F6PdZn (R-3, No. 148); r²SCAN, harmonic; top of the phonon spectrum by r2SCAN: 654 cm⁻¹; lowest phonon among the waves that double the cell (negative if imaginary) by r2SCAN: 70 cm⁻¹; ratio of the lowest phonon gap's upper edge to its lower (1 if there is no gap) by r2SCAN: 1.49; root-mean-square displacement of F along one axis at 0 K by r2SCAN: 0.0626 Å; mean frequency of F's phonons by r2SCAN: 324.1 cm⁻¹; mean force constant of F by r2SCAN: 151 N/m
AuBi8Pt3 (R-3, No. 148); r²SCAN, harmonic; top of the phonon spectrum by r2SCAN: 141 cm⁻¹; lowest phonon among the waves that double the cell (negative if imaginary) by r2SCAN: 30 cm⁻¹; ratio of the lowest phonon gap's upper edge to its lower (1 if there is no gap) by r2SCAN: 1; root-mean-square displacement of Pt along one axis at 0 K by r2SCAN: 0.03211 Å; mean force constant of Pt by r2SCAN: 131 N/m; root-mean-square displacement of Pt along one axis at 298 K by r2SCAN: 0.085 Å